Calculated properties

HSE06 + spin-orbit coupling gives holes in InSbTe2 in R3m a Seebeck coefficient at room temperature and a carrier concentration of 1e+18 cm⁻³ of -7 μV K⁻¹, a Seebeck coefficient at room temperature and a carrier concentration of 1e+20 cm⁻³ of 80 μV K⁻¹ and a Seebeck coefficient at room temperature and a carrier concentration of 1e+21 cm⁻³ of 24 μV K⁻¹.
HISS predicts that WTa5Al2 in P-4m2 has a density of states within about 0.2 eV of the Fermi energy of 0.918 states/eV per atom.
HSE06 gives N on O's site next to N on O's site in Si2N2O in Cmc21 a complex binding energy for (N(O)–N(O))•• formed from N(O)• + N(O)• (> 0 is attractive) of 2.13 eV, a complex binding energy for (N(O)–N(O))• formed from N(O)× + N(O)• (> 0 is attractive) of 2.18 eV, a complex binding energy for (N(O)–N(O))× formed from N(O)× + N(O)× (> 0 is attractive) of 0.68 eV and a complex binding energy for (N(O)–N(O))′′ formed from N(O)′ + N(O)′ (> 0 is attractive) of -0.52 eV.
r2SCAN with HSE06 band edges gives Se(i) in defect chalcopyrite zinc aluminum selenide an unpaired electron count at charge +2 of 0.00, an unpaired electron count at charge +1 of 1, an unpaired electron count at charge 0 of 0.00 and an unpaired electron count at charge -2 of 0.00.
r²SCAN gives MnFe14Ge in Cmmm, no. 65 an elastic shear modulus of 64 GPa.
r2SCAN+U predicts that CaYMn2O6 in Pmc21 has a net spin moment of 0.70 Bohr magnetons per atom.
MACE-MPA-0 (machine-learned potential) predicts that InAl3Sb2As2 in R3m, no. 160 (remark: without LO-TO splitting) has an ω_max(Γ) of 323 cm⁻¹.
WC predicts that InSnSb in P3m1, no. 156 (uniaxial [0001] strain of -1.5%) (remark: doubtful) has an average vF of 8.141 10⁵ m/s.